- Ca2GaBi2 intermetallic (space group Cmc21, #36): r2SCAN+rVV10 unscreened plasma energy of free electrons 2.97 eV, least unscreened plasma energy over polarisations 0.50 eV, lowest plasmon 12.37 eV, interband onset 0.45 eV, sunlight absorbed by an opaque piece 52 %, daylight through a 10 nm film 23 %
- barium yttrium telluride (Ba3YTe4) (space group P2/c, #13): r2SCAN+rVV10 volume 38.7 Å³/atom
- thulium lead boride (Tm3PbB) (space group Pm-3m, #221), lattice fixed to that of Tm3PbC: PBEsol density of states within about 0.2 eV of the Fermi level 4.684 states/eV per atom, spin polarisation near the Fermi level -83.99 %, largest spin moment on one atom 1.450 μB
- Nb2FeIn intermetallic (space group P4/mmm, #123): r2SCAN mean Bader charge (Nb) 0.59 e, mean Bader charge (Fe) -0.69 e, mean Bader charge (In) -0.48 e
- strontium copper oxide (SrCu2O3) (space group Cmmm, #65), 600 K: r2SCAN frequency below which heat is carried in 100 nm grains (50%) 97 cm-1, frequency below which heat is carried in 100 nm grains (90%) 278 cm-1
- TiH2I3 (space group P63/mmc): r2SCAN+U+rVV10 field gradient Vzz (Ti) -8.24 ×10²¹ V/m², field gradient's asymmetry (Ti) 0.01, quadrupole coupling size (Ti) 49.2 MHz, highest NQR line (Ti) 10.5 MHz, field gradient Vzz (H) 3.25 ×10²¹ V/m², field gradient's asymmetry (H) 0.00
- strontium aluminum sulfide (SrAl2S4) (space group Cccm, #66), (010) face, top layer half a plane of Sr, then S, from the bulk band edges: HSE06 surface ionization energy 5.12 eV
- Li2Ba2ZrSe3S2 (space group C2/m, #12): r2SCAN volume 25.4 Å³/atom
- gallium nitride (GaN), calcium–magnesium complex (Ca(Ga)–Mg(Ga)): r2SCAN transition level above valence band (0/-1) 0.12 eV, transition level above valence band (-1/-2) 0.82 eV
- N2O4 (space group P-1, #2), p-type carriers: HSE06 + spin-orbit coupling Seebeck coefficient at 600 K (doping 1e+18 per cm³) 762 μV/K, Seebeck coefficient at 600 K (doping 1e+19 per cm³) 564 μV/K, Seebeck coefficient at 600 K (doping 1e+20 per cm³) 366 μV/K, Seebeck coefficient at 600 K (doping 1e+21 per cm³) 172 μV/K
- Ti2Mo2Rh intermetallic (space group I4/mmm, #139): r2SCAN states at the Fermi level per eV per atom of its element (Ti 3d) 0.38, states at the Fermi level per eV per atom of its element (Mo 4d) 0.20, states at the Fermi level per eV per atom of its element (Rh 4d) 0.44
- Rb2Ni2PuS4 (space group C2/m): HSE06 calculated gap of one spin 3.49 eV
- cesium mercury chloride (Cs2HgCl4) (space group Pnma, #62): r2SCAN+rVV10 nearest neighbours (Hg–Cl) 2.46 Å, nearest neighbours (Cs–Cl) 3.43 Å
- AlCrF6 (space group R-3), (01-12) surface, ending in F over 2 F: r2SCAN+U moment within spheres of topmost atoms (Cr) 2.25 μB
- rubidium indium neptunium sulfide (Rb3InNp2S6) (space group C2/m, #12): r2SCAN+rVV10 shifted to the HSE06 gap calculated onset above band gap 0.17 eV, onset of direct absorption at 10 per μm 1.31 eV, efficiency of an ideal solar cell 0.5 μm thick by direct absorption 26.4 %
- CoOF3 (space group C2/m): r2SCAN+U+rVV10 bulk modulus 46 GPa